C$_{4}$H$_{6}$FO$_{6}$Tb in C2/m by r²SCAN and r²SCAN+rVV10 (remark: has imaginary modes) => ε$_{∞}$ 2.59, index of refraction (n) 1.61, linear birefringence 0.175, R (below E$_{g}$) 0.055, electronic polarisability 14.1 Å³ per formula unit, maximum polar-mode LO frequency ω$_{LO}$ 3538 1/cm
CsAu$_{3}$S$_{2}$ (cesium gold sulfide) in P$\bar{3}$m1 by r²SCAN and r²SCAN+rVV10 => ε$_{∞}$ 5.58, ionic part of the relative permittivity 1.98, index of refraction (n) 2.36, linear birefringence 0.417, R (below E$_{g}$) 0.164, electronic polarisability 24.1 Å³ per formula unit
La$_{2}$Ga$_{4}$O$_{9}$ (lanthanum gallium oxide) in Pbam by HSE06 => ε$_{∞}$ 3.67, index of refraction (n) 1.91, linear birefringence 0.030, R (below E$_{g}$) 0.099, electronic polarisability 22.2 Å³ per formula unit
4H-ZnS by HSE06 => ε$_{∞}$ 5.12, index of refraction (n) 2.26, linear birefringence 0.010, R (below E$_{g}$) 0.150, electronic polarisability 5.41 Å³ per formula unit [measured: ZnS (phase not stated): electronic permittivity = 5.14 (298 K), refractive index = 2.356 (298 K); ZnS (wurtzite, P63mc): size of the birefringence = 0.004 (single crystal, at 1400 nm)]
ScInO$_{3}$ (scandium indium oxide) in R$\bar{3}$ by HSE06 => ε$_{∞}$ 4.04, index of refraction (n) 2.01, linear birefringence 0.054, R (below E$_{g}$) 0.113, electronic polarisability 7.33 Å³ per formula unit
NiTa$_{2}$O$_{6}$ (nickel tantalum oxide) in P321 by r²SCAN+U and HSE06 => ε$_{∞}$ 4.92, ionic part of the relative permittivity 29.8, index of refraction (n) 2.22, linear birefringence 0.099, R (below E$_{g}$) 0.143, electronic polarisability 13.3 Å³ per formula unit
NaLi$_{2}$Sb (sodium lithium antimonide) in Fm$\bar{3}$m by r²SCAN => ε$_{∞}$ 7.76, ionic part of the relative permittivity 7.52, index of refraction (n) 2.79, linear birefringence 0.000, R (below E$_{g}$) 0.222, electronic polarisability 13.0 Å³ per formula unit
BaYAgSe$_{2}$S in Cmcm by HSE06 => ε$_{∞}$ 6.16, index of refraction (n) 2.48, linear birefringence 0.106, R (below E$_{g}$) 0.181, electronic polarisability 23.2 Å³ per formula unit
Rb$_{2}$CoCl$_{4}$ (rubidium cobalt chloride) in Pnma by r²SCAN+U+rVV10 and HSE06 => ε$_{∞}$ 2.57, ionic part of the relative permittivity 5.30, index of refraction (n) 1.60, linear birefringence 0.023, R (below E$_{g}$) 0.054, electronic polarisability 16.8 Å³ per formula unit
Ag$_{2}$InBS$_{4}$ in I$\bar{4}$ by HSE06 => ε$_{∞}$ 6.22, index of refraction (n) 2.49, linear birefringence 0.034, R (below E$_{g}$) 0.183, electronic polarisability 24.5 Å³ per formula unit
Na4Al3Si3O12I in P-43n by r²SCAN => ε$_{∞}$ 2.35, ionic part of the relative permittivity 2.89, index of refraction (n) 1.53, linear birefringence 0.000, R (below E$_{g}$) 0.044, electronic polarisability 27.1 Å³ per formula unit
SrSe$_{3}$ (strontium selenide) in P$\bar{4}$2$_{1}$m by r²SCAN and r²SCAN+rVV10 => ε$_{∞}$ 8.02, ionic part of the relative permittivity 8.12, index of refraction (n) 2.83, linear birefringence 0.022, R (below E$_{g}$) 0.228, electronic polarisability 17.1 Å³ per formula unit
TbCuS$_{2}$ (terbium copper sulfide) in P2$_{1}$/c by r²SCAN => ε$_{∞}$ 8.51, ionic part of the relative permittivity 9.52, index of refraction (n) 2.92, linear birefringence 0.123, R (below E$_{g}$) 0.240, electronic polarisability 12.7 Å³ per formula unit
Mg$_{2}$Cr$_{2}$O$_{7}$ (magnesium chromium oxide) in P$\bar{1}$ by r²SCAN+U and HSE06 => ε$_{∞}$ 3.82, ionic part of the relative permittivity 4.89, index of refraction (n) 1.95, linear birefringence 0.108, R (below E$_{g}$) 0.104, electronic polarisability 15.1 Å³ per formula unit
Sr$_{2}$AlWO$_{6}$ (strontium aluminum tungsten oxide) in I4/mmm by r²SCAN+U and HSE06 => ε$_{∞}$ 4.25, ionic part of the relative permittivity 17.4, index of refraction (n) 2.06, linear birefringence 0.017, R (below E$_{g}$) 0.120, electronic polarisability 14.5 Å³ per formula unit
Mg$_{4}$HgS$_{5}$ (magnesium mercury sulfide) in R3m by HSE06 => ε$_{∞}$ 4.33, index of refraction (n) 2.08, linear birefringence 0.050, R (below E$_{g}$) 0.123, electronic polarisability 29.3 Å³ per formula unit
BaAsSe$_{3}$ in P2$_{1}$/c by HSE06 => ε$_{∞}$ 6.02, index of refraction (n) 2.45, linear birefringence 0.063, R (below E$_{g}$) 0.177, electronic polarisability 22.5 Å³ per formula unit
Ca$_{2}$W$_{3}$O$_{8}$ (calcium tungsten oxide) in Cm by HSE06 => ε$_{∞}$ 5.20, index of refraction (n) 2.28, linear birefringence 0.611, R (below E$_{g}$) 0.152, electronic polarisability 22.8 Å³ per formula unit
Y2VO4(AsO4) in I-4m2 by r²SCAN => ε$_{∞}$ 3.65, ionic part of the relative permittivity 6.51, index of refraction (n) 1.91, linear birefringence 0.160, R (below E$_{g}$) 0.098, electronic polarisability 17.7 Å³ per formula unit
BaSiTeO6 in P312 by HSE06 => ε$_{∞}$ 3.07, index of refraction (n) 1.75, linear birefringence 0.092, R (below E$_{g}$) 0.075, electronic polarisability 12.3 Å³ per formula unit
CaYCuSeS2 in Cmcm by r²SCAN => ε$_{∞}$ 6.32, ionic part of the relative permittivity 8.78, index of refraction (n) 2.51, linear birefringence 0.174, R (below E$_{g}$) 0.186, electronic polarisability 20.1 Å³ per formula unit
Tl$_{2}$Ti(IO$_{3}$)$_{6}$ in R$\bar{3}$ by r²SCAN => ε$_{∞}$ 4.52, ionic part of the relative permittivity 16.4, index of refraction (n) 2.13, linear birefringence 0.035, R (below E$_{g}$) 0.130, electronic polarisability 56.0 Å³ per formula unit
Ba3LaInO6 in R-3c by r²SCAN => ε$_{∞}$ 4.11, ionic part of the relative permittivity 15.8, index of refraction (n) 2.03, linear birefringence 0.071, R (below E$_{g}$) 0.115, electronic polarisability 23.8 Å³ per formula unit
UO$_{2}$F$_{2}$ in R$\bar{3}$m by r²SCAN and r²SCAN+rVV10 => ε$_{∞}$ 2.76, ionic part of the relative permittivity 3.97, index of refraction (n) 1.66, linear birefringence 0.059, R (below E$_{g}$) 0.062, electronic polarisability 6.76 Å³ per formula unit
SrCuScSe$_{3}$ (strontium copper scandium selenide) in P2$_{1}$/m by r²SCAN => ε$_{∞}$ 7.28, ionic part of the relative permittivity 8.58, index of refraction (n) 2.70, linear birefringence 0.369, R (below E$_{g}$) 0.211, electronic polarisability 22.8 Å³ per formula unit
Sr$_{2}$GaAlS$_{5}$ (strontium gallium aluminum sulfide) in Cmc2$_{1}$ by HSE06 => ε$_{∞}$ 5.03, index of refraction (n) 2.24, linear birefringence 0.078, R (below E$_{g}$) 0.147, electronic polarisability 27.4 Å³ per formula unit
TiSn(BO$_{3}$)$_{2}$ in R$\bar{3}$ by HSE06 => ε$_{∞}$ 4.74, index of refraction (n) 2.18, linear birefringence 0.067, R (below E$_{g}$) 0.137, electronic polarisability 14.7 Å³ per formula unit
Ca$_{3}$SbBO$_{3}$ in P6$_{3}$/mmc by HSE06 => ε$_{∞}$ 4.86, index of refraction (n) 2.20, linear birefringence 0.131, R (below E$_{g}$) 0.141, electronic polarisability 19.6 Å³ per formula unit
BaLaFeTiO$_{6}$ in F$\bar{4}$3m by r²SCAN+U and HSE06 (remark: has imaginary modes) => ε$_{∞}$ 5.30, index of refraction (n) 2.30, linear birefringence 0.000, R (below E$_{g}$) 0.155, electronic polarisability 17.5 Å³ per formula unit, maximum polar-mode LO frequency ω$_{LO}$ 713 1/cm
HIO$_{3}$ in P2$_{1}$2$_{1}$2$_{1}$ by r²SCAN and r²SCAN+rVV10 => ε$_{∞}$ 4.08, ionic part of the relative permittivity 5.39, index of refraction (n) 2.02, linear birefringence 0.172, R (below E$_{g}$) 0.114, electronic polarisability 7.23 Å³ per formula unit [measured: refractive index = 1.9 (α), size of the birefringence = 0.1371 (α, single crystal, at 1064 nm)]
CaRh$_{2}$O$_{4}$ (calcium rhodium oxide) in Pnma by r²SCAN0 => ε$_{∞}$ 5.72, min ω$_{opt}$(Γ) 103 1/cm, top of the phonon spectrum at Γ with the LO–TO correction applied 741 1/cm
TiPoO4 in Cmc21 by r²SCANh => ε$_{∞}$ 5.67, min ω$_{opt}$(Γ) 57 1/cm, top of the phonon spectrum at Γ with the LO–TO correction applied 907 1/cm